We ran PBEsol, harmonic, at constant volume on Ag2BaS2 (P-3m1) (element: Ag) and found that its harmonic heat capacity at 298 K by PBEsol is 119.5 J/(mol K).
Experiment gives ThS (Fm-3m) a heat capacity of 47.7 J/(mol K) (298.15 K). When rock-salt ThS (element: Th) is calculated with PBEsol, harmonic, at constant volume, the harmonic heat capacity at 298 K by PBEsol is 45.6 J/(mol K).
We ran PBEsol, harmonic, at constant volume on SnMo6S8 (R-3) and found that its harmonic heat capacity at 298 K by PBEsol is 332 J/(mol K).
When NaRuAs (P4/nmm) is calculated with PBEsol, harmonic, at constant volume, the harmonic heat capacity at 298 K by PBEsol is 69.9 J/(mol K).
When ThSbAs (I4/mmm) is calculated with PBEsol, harmonic, at constant volume, the harmonic heat capacity at 298 K by PBEsol is 72.6 J/(mol K).
We ran PBEsol, harmonic, at constant volume on CrMnLiO4 (Imma) and found that its harmonic heat capacity at 298 K by PBEsol is 123.9 J/(mol K).
When CsK2BiF6 (Pmmm) is calculated with PBEsol, harmonic, at constant volume, the harmonic heat capacity at 298 K by PBEsol is 233 J/(mol K).
We ran PBEsol, harmonic, at constant volume on Al2Au2Sr (I4/mmm) (element: Au) and found that its harmonic heat capacity at 298 K by PBEsol is 118.0 J/(mol K).
When NaInSe2 (I4/mcm) (element: Na) is calculated with PBEsol, harmonic, at constant volume, the harmonic heat capacity at 298 K by PBEsol is 96.4 J/(mol K).
When RbPb2ClF4 (P4/mmm) is calculated with PBEsol, harmonic, at constant volume, the harmonic heat capacity at 298 K by PBEsol is 188.0 J/(mol K).
When Ra2SrF6 (I4/mmm) is calculated with PBEsol, harmonic, at constant volume, the harmonic heat capacity at 298 K by PBEsol is 209.7 J/(mol K).
When ThSbN (P4/nmm) is calculated with PBEsol, harmonic, at constant volume, the harmonic heat capacity at 298 K by PBEsol is 66.3 J/(mol K).